Calculated properties

[r²SCAN+U+rVV10] MnVI4 (Fdd2): largest altermagnetic splitting = 0.25 eV, mean altermagnetic splitting = 0.043 eV, lead of the best altermagnetic order over the best other = 0.9 meV per magnetic atom
[r²SCAN+U] Fe2O(PO4) (P4122, tetragonal): largest altermagnetic splitting = 0.62 eV, mean altermagnetic splitting = 0.227 eV, lead of the best altermagnetic order over the best other = 13.5 meV per magnetic atom
[DFT-r2SCAN] Sr2YOsO6 (P4/mnc): largest altermagnetic splitting = 0.03 eV, lead of the best altermagnetic order over the best other = 11.0 meV per magnetic atom
[r²SCAN+U] LaTiO3 (R-3c, rhombohedral): largest altermagnetic splitting = 0.01 eV, mean altermagnetic splitting = 0.003 eV, lead of the best altermagnetic order over the best other = 0.0 meV per magnetic atom